[r²SCAN+rVV10] Hf₃TiN₂Cl₄ in Pm: net magnetic moment = 0.00 μB/formula unit
[DFT (r2SCAN)] LiCu₂Ga in Fm-3m: total spin moment = 0.00 μB per formula unit
[DFT (r2SCAN)] Zr₃O in P6₃/mmc: total magnetic moment = 0.00 μB/formula unit
[DFT (r2SCAN)] MnFe₇C in I4mm: magnetic moment = 20.81 μB per formula unit
[DFT (r2SCAN)] Cr3Rh13 in Amm2: magnetic moment = 0.00 μB/formula unit
[DFT (r2SCAN)] Ni3Cu4 in I4/mmm (remark: the magnetic order is undecided): total magnetic moment = 1.3 μB per formula unit
[DFT-PBE] NiO in P6₃/mmc: net magnetic moment = 0.00 μB/formula unit
[r²SCAN+rVV10] Ir₂OS₃ in Pnma: total spin moment per formula unit = 0.00 μB
[revTPSS] Fe₃PtSeTe₃ in P3m1 (remark: another spin order may be lower): magnetic moment per formula unit = 4.97 μB
[DFT (r2SCAN)] Fe2TeO6 in P42/mnm (remark: other calculations of this phase find no net moment): magnetic moment = 10.00 μB per formula unit
[r²SCAN+rVV10] Cs₂TlNbTe₄ in I-42d: total spin moment = 0.00 μB/formula unit
[WC] VO₂ in Pbca: magnetic moment = 1.00 μB/formula unit
[r²SCAN+rVV10] TlSbS₂ in R-3m: total magnetic moment = 0.00 μB per formula unit
[PW91] MoCo₂Al in Fm-3m: magnetic moment = 2.50 μB/formula unit
[DFT (r2SCAN)] CuFeSe₂ in I-42d: total spin moment per formula unit = 0.00 μB
[DFT (r2SCAN)] TaReP₂ in P-6m2: net moment = 0.00 μB/formula unit
[r²SCAN+rVV10] NaO₃ in Pmmn: net moment = 0.00 μB/formula unit
[r²SCAN+U] MgNi₃O₄ in P4/mmm: magnetic moment = 0.00 μB/formula unit
[DFT-PBE] SrNiBi₄ in Pmma: total magnetic moment = 0.00 μB per formula unit
[DFT (r2SCAN)] Mg3Pt3Sn2Ge in Imm2: magnetic moment per formula unit = 0.00 μB
[r²SCAN+U] Ra₂MnUO₆ in Fm-3m: net moment = 5.0 μB/formula unit
[r²SCAN+rVV10] Ge₁₇Te₂ in R-3m: magnetic moment = 0.00 μB/formula unit
[HSEsol] Hf3SnO8 in P1: total magnetic moment = 0.00 μB per formula unit
[AM05] MgCoO₂ in P4/mmm (remark: other calculations of this phase find no net moment): total spin moment = 1.56 μB/formula unit
[r²SCAN+rVV10] B2 ScCu: total magnetic moment = 0.00 μB/formula unit
[hybrid DFT (HSE06)] EuFe₂P₂ in I4/mmm (remark: other calculations of this phase find no net moment): magnetic moment = 6.52 μB per formula unit
[r²SCAN+rVV10] Mn₂PtGa₂ in Cmmm: magnetic moment = 0.00 μB per formula unit
[MVS] Fe₃Pt₂Ni₅ in P3m1 (remark: another spin order may be lower): magnetic moment = 12.89 μB per formula unit
[DFT (r2SCAN)] Ag₂ZnGa in Imm2: total magnetic moment = 0.00 μB per formula unit
[r²SCAN+rVV10] EuCuAs in P6₃/mmc: net magnetic moment = 7.00 μB per formula unit
[SOGGA11] LuFe2O4 in R-3m (remark: other calculations of this phase find no net moment): magnetic moment = 9.00 μB per formula unit
[r²SCAN+rVV10] MgNb₂RuSe₆ in P6₃/mcm: net magnetic moment = 0.00 μB per formula unit